Calculated properties

According to r2SCAN meta-GGA, Ag3ZnAl4 [Pmn21] has a bulk elastic modulus of 96 GPa.